First-principles data

NiPd₆Zn [P4/mmm, #123] by DFT (r2SCAN) -> magnetic polarization J 0.22 T
Y₃Co₇Zn₂ [R3̄m, #166] by DFT (r2SCAN) -> magnetic polarization J 0.57 T, spin polarization ratio at the Fermi level -39 %